First-principles data

Within r²SCAN, Sr2Ir4SnGe3 (P-4m2) is found to have an iridium 5d occupation number per atom of 8.2, a mean energy of the filled iridium 5d states measured from the Fermi level of -2.88 eV, a tin 5s occupation number per atom of 1.4, a mean energy of the filled tin 5s states measured from the Fermi level of -8.14 eV, a tin 5p occupation number per atom of 2.6 and a mean energy of the filled tin 5p states measured from the Fermi level of -3.93 eV.
Within r²SCAN, Pd8Cu3Au8 (#2) is found to have a palladium 4d occupation number per atom of 9.4, a mean energy of the filled palladium 4d states measured from the Fermi level of -2.22 eV, a copper 3d occupation number per atom of 9.8, a mean energy of the filled copper 3d states measured from the Fermi level of -2.04 eV, a gold 5d occupation number per atom of 9.7 and a mean energy of the filled gold 5d states measured from the Fermi level of -4.19 eV.
La2Y3Co2 (#12) was studied in r²SCAN, where its cobalt 3d occupation number per atom equals 8.0 and its mean energy of the filled cobalt 3d states measured from the Fermi level equals -1.95 eV.
Within r²SCAN+rVV10, Y2P (#166) is found to have an yttrium 4d occupation number per atom of 2.0, a mean energy of the filled yttrium 4d states measured from the Fermi level of -1.88 eV, a phosphorus 3p occupation number per atom of 3.9 and a mean energy of the filled phosphorus 3p states measured from the Fermi level of -3.17 eV.
MgCrIr2 (P4/mmm) was studied in r²SCAN, where its chromium 3d occupation number per atom equals 4.9, its mean energy of the filled chromium 3d states measured from the Fermi level equals -2.64 eV, its iridium 5d occupation number per atom equals 8.2 and its mean energy of the filled iridium 5d states measured from the Fermi level equals -3.23 eV.
Ba2Rh3IrSn4 (#115) was studied in r²SCAN, where its tin 5s occupation number per atom equals 1.5, its mean energy of the filled tin 5s states measured from the Fermi level equals -7.68 eV, its tin 5p occupation number per atom equals 2.8 and its mean energy of the filled tin 5p states measured from the Fermi level equals -3.03 eV.
NbGaAl (Cmcm) was studied in r²SCAN, where its niobium 4d occupation number per atom equals 4.4, its mean energy of the filled niobium 4d states measured from the Fermi level equals -2.12 eV, its gallium 4s occupation number per atom equals 1.0, its mean energy of the filled gallium 4s states measured from the Fermi level equals -6.70 eV, its gallium 4p occupation number per atom equals 2.1 and its mean energy of the filled gallium 4p states measured from the Fermi level equals -3.35 eV.
Within r²SCAN, LaCu2Zn5 (#71) is found to have a lanthanum 5d occupation number per atom of 2.8, a mean energy of the filled lanthanum 5d states measured from the Fermi level of -2.03 eV, a lanthanum 4f occupation number per atom of 0.2, a mean energy of the filled lanthanum 4f states measured from the Fermi level of -1.58 eV, a copper 3d occupation number per atom of 9.8 and a mean energy of the filled copper 3d states measured from the Fermi level of -3.32 eV.
C13H18N2O2S (#2) was studied in r²SCAN+rVV10, where its nitrogen 2p occupation number per atom equals 3.5, its barycentre of the filled part of the N 2p band referenced to the valence band edge Ev equals -4.60 eV, its sulfur 3p occupation number per atom equals 1.5 and its barycentre of the filled part of the S 3p band referenced to the valence band edge Ev equals -7.33 eV.
Within r²SCAN, Na2AgAlAs2 (#72) is found to have a silver 4d occupation number per atom of 9.9, a barycentre of the filled part of the Ag 4d band referenced to the valence band edge Ev of -4.59 eV, an aluminum 3p occupation number per atom of 1.9, an arsenic 4s occupation number per atom of 1.6, a barycentre of the filled part of the As 4s band referenced to the valence band edge Ev of -10.53 eV and an arsenic 4p occupation number per atom of 4.3.
Within r²SCAN, BaCaLa2Ir (#123) is found to have an iridium 5d occupation number per atom of 8.1 and a mean energy of the filled iridium 5d states measured from the Fermi level of -2.69 eV.
Within r²SCAN, Fe2NiPd (#139) is found to have an iron 3d occupation number per atom of 6.6, a mean energy of the filled iron 3d states measured from the Fermi level of -3.04 eV, a nickel 3d occupation number per atom of 8.8, a mean energy of the filled nickel 3d states measured from the Fermi level of -2.16 eV, a palladium 4d occupation number per atom of 9.3 and a mean energy of the filled palladium 4d states measured from the Fermi level of -3.83 eV.